Computed values

According to r2SCAN+SOC, orthorhombic Fe2 Ge1 Sc6 [Immm, no. 71] has a spin-only magnetisation of 0.11 T.
At the r2SCAN+SOC level, Hf3VPd12 [P4/mmm] shows a spin-only magnetisation of 0.09 T.
According to r2SCAN+SOC, TiTa2Nb [F-43m] has a spin-only magnetisation of 0.22 T.
At the r2SCAN+SOC level, orthorhombic Cu2 Ni5 Rh1 [Immm, no. 71] shows a spin-only magnetisation of 0.52 T.
According to r2SCAN+SOC, VSb2F8 [C2/c] has a spin-only magnetisation of 0.18 T.
At the r2SCAN+SOC level, HfV2Fe9 [R-3m] shows a spin-only magnetisation of 1.18 T.
According to r2SCAN+SOC, tetragonal Al2 Cu1 Ni9 [P4/mmm, no. 123] has a spin-only magnetisation of 0.34 T.
At the r2SCAN+SOC level, orthorhombic Ni3 Rh4 [Immm, no. 71] shows a spin-only magnetisation of 0.80 T.
According to r2SCAN+SOC, tetragonal Fe1 Mn2 Rh3 [P4/mmm, no. 123] has a spin-only magnetisation of 1.87 T.
According to r2SCAN+SOC, VCrIrPt [Pmmm] has a spin-only magnetisation of 0.31 T.
According to r2SCAN+SOC, cubic Fe15 Pd1 [Pm-3m, no. 221] has a spin-only magnetisation of 2.46 T.
At the r2SCAN+SOC level, rhombohedral B6 Fe1 O18 Sr6 Y1 [R-3, no. 148] shows a spin-only magnetisation of 0.15 T.
According to r2SCAN+SOC, orthorhombic Ni10 Sc1 Y1 [Pmmm, no. 47] has a spin-only magnetisation of 0.27 T.
At the r2SCAN+SOC level, cubic Co4 Mg1 Ti1 [F-43m, no. 216] shows a spin-only magnetisation of 0.79 T.
At the r2SCAN+SOC level, orthorhombic Co1 Ni14 Zn1 [Amm2, no. 38] shows a spin-only magnetisation of 0.78 T.
According to r2SCAN+SOC, tetragonal Co4 Ru1 Zr5 [P4/mmm, no. 123] has a spin-only magnetisation of 0.29 T.
According to r2SCAN+SOC, orthorhombic Co5 Mo1 Zr6 [Cmmm, no. 65] has a spin-only magnetisation of 0.22 T.
According to r2SCAN+SOC, tetragonal Mn1 P1 Pd4 Pt1 [P4/mmm, no. 123] has a spin-only magnetisation of 0.51 T.
According to r2SCAN+SOC, Ni9Ga2Te [P4/mmm] has a spin-only magnetisation of 0.16 T.
At the r2SCAN+SOC level, hexagonal Cu1 Ni3 [P-6m2, no. 187] shows a spin-only magnetisation of 0.51 T.
At the r2SCAN+SOC level, cubic Al1 Ti2 V1 [Fm-3m, no. 225] shows a spin-only magnetisation of 0.32 T.
At the r2SCAN+SOC level, orthorhombic Mg3 Mn1 N4 [Pmn21, no. 31] shows a spin-only magnetisation of 0.12 T.
According to r2SCAN+SOC, tetragonal Cu2 Fe1 Pd3 [P4/mmm, no. 123] has a spin-only magnetisation of 0.57 T.
According to r2SCAN+SOC, Ti2MnFe [P4/mmm] has a spin-only magnetisation of 0.15 T.